| crystal | functional | result |
|---|---|---|
| 1L PtTe<sub>2</sub> on a VSe<sub>2</sub> electrode | r2SCAN+rVV10 | unrelaxed W<sub>sep</sub> 0.317 J m⁻²; interlayer spacing at the contact 3.353 Å; WF of the contact 5.220 eV; shift of the vacuum level caused by the 2D overlayer -0.503 eV |
| 1L GeSe on a Pd(111) electrode | r2SCAN+rVV10 | unrelaxed W<sub>sep</sub> 2.328 J m⁻²; WF of the contact 5.324 eV; shift of the vacuum level caused by the 2D overlayer -1.019 eV |
| 1L ZrS<sub>2</sub> on a Cu(110) electrode | r2SCAN+rVV10 | unrelaxed W<sub>sep</sub> 1.31 J m⁻²; interlayer spacing at the contact 1.99 Å; WF of the contact 4.51 eV; shift of the vacuum level caused by the 2D overlayer 0.730 eV |
| monolayer HfSe2 on Re(0001) | r2SCAN+rVV10 | unrelaxed W<sub>sep</sub> 1.23 J m⁻²; interlayer spacing at the contact 2.47 Å; WF of the contact 5.04 eV |
| 1L MoSSe (S side down) on a PdBi<sub>2</sub> electrode | r2SCAN+rVV10 | unrelaxed W<sub>sep</sub> 0.383 J m⁻²; interlayer spacing at the contact 3.35 Å; WF of the contact 3.81 eV; shift of the vacuum level caused by the 2D overlayer 0.0906 eV |
| monolayer MoS2 on Zr(0001) | r2SCAN+rVV10 | unrelaxed W<sub>sep</sub> 3.199 J m⁻²; interlayer spacing at the contact 1.803 Å; WF of the contact 4.422 eV; shift of the vacuum level caused by the 2D overlayer 0.471 eV |
| 1L GeS on an Ag(110) electrode | r2SCAN+rVV10 | unrelaxed W<sub>sep</sub> 0.847 J m⁻²; interlayer spacing at the contact 2.389 Å; WF of the contact 4.183 eV; shift of the vacuum level caused by the 2D overlayer -0.089 eV |
| 1L TiS<sub>3</sub> on a ZrSiS electrode | r2SCAN+rVV10 | unrelaxed W<sub>sep</sub> 0.344 J m⁻²; interlayer spacing at the contact 3.14 Å; WF of the contact 4.84 eV; shift of the vacuum level caused by the 2D overlayer 0.198 eV |
| 1L MoSe<sub>2</sub> on a TiN(110) electrode | r2SCAN+rVV10 | unrelaxed W<sub>sep</sub> 1.247 J m⁻²; interlayer spacing at the contact 2.477 Å; WF of the contact 3.073 eV; shift of the vacuum level caused by the 2D overlayer 1.171 eV |
| 1L arsenene on a RuO<sub>2</sub>(110) electrode | r2SCAN+rVV10 | unrelaxed W<sub>sep</sub> 1.482 J m⁻²; interlayer spacing at the contact 1.444 Å; WF of the contact 5.472 eV; shift of the vacuum level caused by the 2D overlayer -1.202 eV |
| 1L antimonene on a TiC(100) electrode | r2SCAN+rVV10 | unrelaxed W<sub>sep</sub> 0.574 J m⁻²; interlayer spacing at the contact 2.81 Å; WF of the contact 4.63 eV; shift of the vacuum level caused by the 2D overlayer -0.329 eV |
| 1L SnO on a Pt<sub>3</sub>Sn(111) electrode | r2SCAN+rVV10 | unrelaxed W<sub>sep</sub> 1.923 J m⁻²; interlayer spacing at the contact 2.408 Å; WF of the contact 5.269 eV; shift of the vacuum level caused by the 2D overlayer -1.565 eV |
| 1L HfS<sub>2</sub> on a Re(0001) electrode | r2SCAN+rVV10 | unrelaxed W<sub>sep</sub> 1.35 J m⁻²; interlayer spacing at the contact 2.24 Å; WF of the contact 5.05 eV; shift of the vacuum level caused by the 2D overlayer 0.0161 eV |
| 1L α-In<sub>2</sub>Se<sub>3</sub> (tetrahedral In down) on a Sb(0001) electrode | r2SCAN+rVV10 | unrelaxed W<sub>sep</sub> 0.225 J m⁻²; interlayer spacing at the contact 3.531 Å; WF of the contact 4.022 eV; shift of the vacuum level caused by the 2D overlayer 1.514 eV |
| 1L TiS<sub>3</sub> on a TiN(100) electrode | r2SCAN+rVV10 | unrelaxed W<sub>sep</sub> 1.06 J m⁻²; interlayer spacing at the contact 2.82 Å; WF of the contact 2.89 eV; shift of the vacuum level caused by the 2D overlayer 1.96 eV |
| 1L GeS on an Al(100) electrode | r2SCAN+rVV10 | unrelaxed W<sub>sep</sub> 0.569 J m⁻²; interlayer spacing at the contact 2.73 Å; WF of the contact 4.43 eV; shift of the vacuum level caused by the 2D overlayer -0.198 eV |